First-principles data

We ran PET-MAD-S 1.6 (machine-learned potential) on the gallium aluminum nitride GaAlN2 (No. 8) (-0.8% biaxial strain in the (001) plane) and found that its elastic strain energy is 1.638 meV/atom and its avg. in-plane stress (+ = tension) is -3.081 GPa.
When HgI (I4/mmm) (-1% biaxial strain in the (001) plane) is calculated with vdW-DF-cx (remark: doubtful: it relaxed to a cell whose proportions differ from the given one's by over 8%), the elastic strain energy is 0.897 meV/atom and the avg. in-plane stress (+ = tension) is -0.461 GPa.
We ran PBEsol on the lanthanum platinum indium silicide La2Pt4InSi3 (No. 115) (-1% biaxial strain in the (001) plane) and found that its elastic strain energy is 1.942 meV/atom and its avg. in-plane stress (+ = tension) is -1.497 GPa.
When BSi2As (No. 122) (+1.5% biaxial strain in the (001) plane) is calculated with r²SCAN, the elastic strain energy is 5.260 meV/atom and the avg. in-plane stress (+ = tension) is 3.373 GPa.
When ZrVW (Imma) (+2.4% uniaxial strain along [001], other dimensions held) is calculated with PET-MAD-S 1.6 (machine-learned potential), the elastic strain energy is 6.793 meV/atom and the uniaxial stress (tension positive) is 5.074 GPa.
When antifluorite magnesium silicide (+1% biaxial strain in the (111) plane) is calculated with N12, the elastic strain energy is 1.849 meV/atom and the avg. in-plane stress (+ = tension) is 1.467 GPa.
When MgB2GeO6 (R-3) (+4.5% shear strain between [1-100] and [0001]) is calculated with MACE-MPA-0 (machine-learned potential), the elastic strain energy is 3.999 meV/atom and the τ is 3.123 GPa.
We ran r²SCAN on FeSi-type RuGe (+1.5% uniaxial strain along [001]) and found that its elastic strain energy is 1.350 meV/atom and its uniaxial stress (tension positive) is 2.107 GPa.